First-principles data

CdZnGe2As4 in I-4, holes | r²SCAN + spin-orbit coupling (remark: The undoped crystal's own electrons and holes change the coefficient by 10 μV/K or more up to 10¹⁹ per cm³ at 600 K and up to 10¹⁹ at 900 K, and the second set's often at heavier doping and lower temperature too. Those values, of which some even have their sign reversed, hang on the gap, and on giving electrons and holes the same relaxation time. r2SCAN usually makes a gap too narrow. HSE06 gives these bands a gap of 0.69 eV) | maximum power factor divided by relaxation time at 300 K with a Seebeck coefficient magnitude of at least 100 μV/K 6.8 ×10¹⁰ W/(m K² s) | maximum power factor divided by relaxation time at 600 K with a Seebeck coefficient magnitude of at least 100 μV/K 30 ×10¹⁰ W/(m K² s)
ZnMn8Ta3 in No. 156 | r²SCAN | resistivity × MFP, worst axis 60.5 ×10⁻¹⁶ Ω m²
hexagonal CaAgP(10-10)/trigonal Li2CeP2(0001) junction | r²SCAN+rVV10 | interface separation energy 1.26 J/m² | shortest nearest-neighbour distance across the interface 2.73 Å | interface dipole 0.973 eV
Mg3Ni4O8 in P23, temperature: 300 | Boltzmann equation in PET-OMat, on a structure that the potential relaxed and DFT didn't | average phonon thermal conductivity at 300 K from Boltzmann transport with an ML potential 11.15 W/m·K | BTE-calculated κ_latt in the direction of easiest heat flow at 300 K (ML interatomic potential) 11.15 W/m·K | MLIP-BTE phonon thermal conductivity at 300 K, minimised over all directions 11.15 W/m·K | ratio of maximum to minimum directional lattice thermal conductivity at 300 K from the Boltzmann transport equation with a machine learning interatomic potential 1.00 | directionally averaged lattice thermal conductivity κL of the isotopically pure crystal at 300 K from the phonon BTE with an ML potential 11.24 W/m·K | avg. phonon linewidth/frequency (300 K, BTE, ML potential) 1.39 %